First-principles data

r2SCAN gives ZnScO2 [Immm] a cell volume (Z = 4) of 272.0 Å³.
HSE06+D3 predicts that Cd(NH₃)I [C2/m] has a unit cell volume of 484.1 Å³, a number of atoms in the cell of 24 and a volume per atom of 20.17 Å³.
r2SCAN predicts that Mn₂CoSb [P4/nmm] has a cell volume V of 117.4 Å³ and a number of formula units Z of 2.
optB86b-vdW gives Bi₂CdTe₄ [R3̄m] a unit cell volume (hexagonal axes) of 685.9 Å³ and a number of formula units Z of 3.
r2SCAN gives BaNi₂Ga₂ [Fddd] a unit cell volume of 809.6 Å³ and a number of atoms in the cell of 40.
r²SCAN+rVV10 gives AgScZrTe₄ [P2/m] a volume of the unit cell of 399.0 Å³ and a number of formula units Z of 2.
PBE predicts that cementite-type Cr₃C has a unit cell volume (16 atoms) of 155.8 Å³.
HSE06 predicts that Ta₂Co₃Cu [R3̄m] has a unit cell volume (hexagonal axes, Z = 3) of 226.6 Å³.
PBEsol predicts that Sn₃NO₄F₃ [R3] has a conventional cell volume (hexagonal axes) of 572.4 Å³, a number of formula units Z of 3 and a volume per atom of 17.34 Å³.
LDA gives B2 ZrRu [Pm3̄m] a unit cell volume of 33.12 Å³ and a number of atoms in the cell of 2.
r²SCAN+rVV10 predicts that Bi₂MnSe₄ [C2/m] has a volume of the unit cell (Z = 4) of 740.9 Å³ and a volume per atom of 26.46 Å³.
r2SCAN predicts that Co2RhAl4 [R-3m] has a unit cell volume (hexagonal axes, 21 atoms) of 279.2 Å³.
r²SCAN+U gives Sr₃V₂Si₃O₁₂ [Ia3̄d] a unit-cell volume (160 atoms) of 1896 Å³.
PBEsol gives MoTiC₂ [P3̄m1] a unit cell volume (4 atoms) of 41.84 Å³.
PET-OMat-S (machine-learned potential) gives body-centered cubic Sn a volume of the unit cell (2 atoms) of 55.37 Å³.
PBE gives Y₂OTe₂ [P6̄m2] a unit cell volume of 139.6 Å³ and a number of formula units Z of 1.
PBE gives LiAuSn [P6₃/mmc] a cell volume (Z = 2) of 119.7 Å³.
PET-MAD-S 1.6 (machine-learned potential) predicts that SrLaO₄ [Cm] has a unit cell volume (12 atoms) of 192.9 Å³.
r2SCAN gives Ag₂HgSnSe₂S₂ [C2] a cell volume (16 atoms) of 420.8 Å³ and a volume per atom of 26.30 Å³.
r2SCAN gives SrHBr [P4/nmm] a volume of the conventional unit cell of 130.8 Å³, a number of atoms in the cell of 6 and a volume per atom of 21.80 Å³.
r2SCAN predicts that Ta₂C [Pbcn] has a conventional cell volume of 165.2 Å³, a number of formula units Z of 4 and a volume per atom of 13.77 Å³.
r2SCAN gives ScSbO₄ [P2₁/c] a conventional cell volume (Z = 2) of 142.4 Å³ and a volume per atom of 11.87 Å³.
r²SCAN+rVV10 gives BaGa₂As₂ [P2₁/c] a volume of the unit cell (Z = 4) of 509.4 Å³.
HSE06 gives ZnInAlTe4 [I-4] a unit-cell volume (Z = 2) of 456.7 Å³ and a volume per atom of 32.62 Å³.